Calculated properties

Task: estimate the B3LYP result for SrFe2As2 in I4/mmm.
Answer: site-resolved spin magnetic moment of Fe 3.15 Bohr magnetons
Measurements on it find an ordered moment of 0.94 μB (for Fe).

Task: estimate the rev-vdW-DF2 result for inverse Heusler Fe₂CoGa.
Answer: site-resolved spin magnetic moment of Fe 2.56 Bohr magnetons and site-resolved spin magnetic moment of Co 1.07 Bohr magnetons